DFT results

Task: estimate the r2SCAN+rVV10 result for ThO(CO₃) (P6̄m2).
Answer: volume 16 Å³ per atom